First-principles data

HSE run on rutile SnO2 in P4_2/mnm, N_O–Sb_Sn pair (remark: N_O–Sb_Sn(+6) may not be converged; the host may rearrange around N_O–Sb_Sn(+6)) finished: metastable charge-state transition level (6+/5+) referenced to the VBM = 0.93 eV, metastable charge-state transition level (6+/5+) under the CBM = 1.91 eV